MgHg2BeZn2S6 [Cm]
functional: HSE
remark: doubtful: it includes the strain energy of another functional's geometry
mixing energy relative to MgHg$_2$Zn$_3$S$_6$ and MgHg$_2$Be$_3$S$_6$ in the Cm structure: 12.66 meV per atom